DFT results

LDA, by the generalised Bloch theorem predicts that TiNiSi-type MnNiGe has a gain of a spin spiral over the lowest collinear order, by the generalised Bloch theorem of 0.0 meV per magnetic atom.